Computed values

At the r2SCAN+rVV10 level, BaLaCuTeSeS [Pnma] shows a formation energy relative to the convex hull of 70 meV atom⁻¹, an E_coh of 4.89 eV/atom, a ρ_calc of 5.95 g/cm³ and an energy of formation including the spin-orbit interaction of -1.747 eV/atom.
According to r2SCAN meta-GGA, Pd2Ag3Au [P-3m1] has a V/N of 16 A^3/atom.
According to r2SCAN+U, MnCmO4 [I4_1/amd] has a formation energy of -2.4 eV/atom.
At the PBEsol+DMFT at 600 K with U = 6.6 eV and a fixed double counting, paramagnetic level, Fe6Zn [R-3m] (u: 6.6, double counting: fixed, bands: pbesol, kelvin: 600) shows a gap in the paramagnetic DMFT spectral function of 0.0 eV, a maximum single-axis long-lived local moment of the paramagnetic phase from DMFT of 2.12 Bohr magnetons and a largest equal-time local moment along one axis in DMFT of 2.50 Bohr magnetons.
At the r2SCAN meta-GGA level, Cd4Zn2Se3STe2 [C2] shows a CBM effective mass of 0.10 mₑ.
According to r2SCAN meta-GGA, CuGaAl4Se8 [P-42m] has an ab-plane hole mass of 0.98 mₑ.
According to HSE06 hybrid DFT, Mg4W2O9 [C2/c] has a largest sphere-integrated W moment magnitude of 0.38 Bohr magnetons.
At the r2SCANh, of the electrons alone, at long wavelengths level, TiPoO4 [Cmc2_1] shows a n_max − n_min of 0.070 and an optical refractive index of 2.380.
According to r2SCAN + SOC, ordered CdTe0.25Se0.75 [Pmm2] (remark: The undoped crystal's own electrons and holes change the coefficient by 10 μV/K or more up to 10¹⁸ per cm³ at 900 K, and the second set's often at heavier doping and lower temperature too. Those values hang on the gap, and on giving electrons and holes the same relaxation time. r2SCAN usually makes a gap too narrow. HSE06 gives these bands a gap of 1.16 eV) has a relaxation-time-normalized electrical conductivity of the undoped crystal at 600 K of 0.0020 ×10¹⁸ per Ω m s and a relaxation-time-normalized electrical conductivity of the undoped crystal at 900 K of 0.044 ×10¹⁸ per Ω m s.
At the a dielectric-dependent hybrid + SOC level, the β-Ga1.75In0.25O3/β-Ga1.25Al0.75O3 interface on β-Ga2O3(001) (remark: this method failed a lab check: barrier for holes) shows a valence band offset ΔE_v (positive if lower in β-Ga1.25Al0.75O3) of 0.036 eV.
At the r2SCAN meta-GGA level, the (0 1 3) surface plane of Sc2SbS [Pnma] (remark: on (013), next to Sc) shows a dissociative chemisorption energy of NH3 with fragments on neighbouring sites at the r²SCAN level of -1.48 eV.
At the r2SCAN+DMFT at 600 K with a fixed double counting level, Fe5AlH4 [P-3m1] (double counting: fixed, bands: r2scan, kelvin: 600) shows a magnetic-ion share of the DMFT DOS at the gap edge where that share is smaller (0 if gapless or if a wide band sets the gap) of 0.00 % and a DMFT average long-lived local moment per Fe atom of 1.14 Bohr magnetons.
According to DFT-LDA, PtSbSe [P2_13] has a ρ_calc of 10.57 g/cm³, a signed distance to the hull of all other phases (positive above) of 10 meV atom⁻¹ and a density of states at the Fermi energy of 0.40 per eV per atom.
According to r2SCAN+rVV10, NaAuSnTe2 [P2/c] has a sodium electric field gradient (V_zz) of 0.18 ×10²¹ V/m², an electric field gradient asymmetry η at the sodium nucleus of 0.89, an absolute value of the nuclear quadrupole coupling constant of sodium of 0.458 MHz, a highest-frequency Na NQR line of 0.257 MHz, a tin electric field gradient (V_zz) of 14.2 ×10²¹ V/m² and an electric field gradient asymmetry η at the tin nucleus of 0.28.
According to PET-OMAD-S (machine-learned potential), Cu2InBS4 [I-4] has a V/N of 17 A^3/atom.
At the r2SCAN meta-GGA level, Sc4CON2 [I4/mmm] shows a number of electrons in occupied 3d states per Sc atom of 1.5, a barycentre of the filled part of the Sc 3d band referenced to the Fermi energy of -2.85 eV, a number of electrons in occupied 2p states per C atom of 3.5, a barycentre of the filled part of the C 2p band referenced to the Fermi energy of -1.57 eV, a number of electrons in occupied 2p states per O atom of 5.0 and a barycentre of the filled part of the O 2p band referenced to the Fermi energy of -5.19 eV.